Calculated properties

With r2SCAN with HSE06 band edges, we obtain for interstitial H in In6TeO12 (R-3) (in the growth that favours it most) a defect formation enthalpy with the Fermi energy at midgap of -0.40 eV.
Calculations on neutral V_Se (site 3 of 3) in a sheet of Hf3TiS5Se3 (36-atom cell) with PBEsol (remark: doubtful) yield a work function Φ of 5.06 eV.
With r²SCAN, we obtain for tetragonal YCo4Sn2Ge4 (0 0 1) (I-42m) (8.3 Å film) a work function Φ of 4.89 eV.
Calculations on tetragonal Ta2Co2GaSb (I-42d) with r²SCAN yield a specific isochoric heat capacity c_v at T = 298 K of 0.206 kJ/(kg K).
With r²SCAN, we obtain for Sc3InN4 (I4/mmm) (+2% uniaxial strain along [001]) a unit cell dimension a of 4.525 Å, a c of 9.306 Å, a density ρ of 5.328 g cm⁻³, a mean NN distance of 2.254 Å, a minimum distance from Sc to its nearest neighbors of 2.238 Å and a longest Sc–neighbour distance in the first coordination sphere of 2.326 Å.
With r2SCAN+rVV10, we obtain for monoclinic Ge3MoO6 (C2/c) a compression modulus of 26 GPa.
With r²SCAN, we obtain for Nb3Si5C8 (P3m1) (at 9 GPa) a change in cell volume of -3.974 %.
With r2SCAN+rVV10, we obtain for triclinic BaAg2SiSe3S (P1) an elastic stiffness constant C45 of 1.5 GPa, an elastic stiffness constant C46 of 2.2 GPa and an elastic stiffness constant C56 of -3.4 GPa.
Calculations on cubic Fr2MnF6 (Fm-3m) with HSE06 yield a max. abs. magnetic moment per Mn atom (within atomic spheres) of 2.54 μ_B.
Calculations on orthorhombic ScZr5Co6 (Immm) (no spin) with mBEEF (remark: doubtful: it includes the strain energy of another functional's geometry) yield an energy difference ΔE relative to the calculation started from ferromagnetic (FM) order of 388.7 meV per Co atom.
With r2SCAN+U, we obtain for PaUO4 (P4/mmm) a net magnetization of 0.42 T and an electron spin polarisation at ε_F of 99 %.
With r²SCAN, we obtain for monoclinic Sc4CAs (C2/c) an E_form of -0.76 eV atom⁻¹.
Calculations on SnO on Bi2Te2S with r2SCAN+rVV10 with HSE06 band edges yield a conduction band lineup (SnO measured from Bi2Te2S) of 2.69 eV.
With r²SCAN, we obtain for rhombohedral RbZr3CoP2S2 (R-3m) a shear modulus of 55 GPa and a Young modulus of 139 GPa.
Calculations on orthorhombic K2P2S6 (Immm) with HSE06 yield a high-frequency dielectric constant ε_∞ of 3.86, a refractive index of 1.97, a refractive index anisotropy (Δn) of 0.224, a normal-incidence reflectivity from ε_∞ of 0.106 and an electronic polarizability α_e of 29.3 Å³ per formula unit.
Calculations on ScSe (P63/mmc) with r²SCAN yield a bulk resistivity times mean free path along the axis where the product is largest of 22.6 ×10⁻¹⁶ Ω m².